DFT results

NaSbN2 (space group R-3m) | r2SCAN+rVV10 | density: 5.81 g/cm³ | cohesive energy: 3.44 eV/atom